We ran r2SCAN+U on Fe3TiO5F3 [Pm] and found that its spin-spiral stabilization energy relative to the most stable collinear configuration is 1.4 meV per magnetic atom, its spin rotation per unit length along the spiral propagation direction is 201 ° per nm, its spin-spiral period is 18 Å and its angular deviation δθ from collinearity for the nearest twisted spin pair in the magnetic spiral is 61 degrees.